compound & space group & theory & result \\
\hline
Ca10As6O27C & P1 & HSE06 & calculated min. direct gap 5.67 eV; calculated band-gap energy (incl. SOC) 5.67 eV \\
CuMgMn3O8 & Cm & r²SCAN+U & distance to the convex hull 68 meV/atom; mass density 4.51 g/cc \\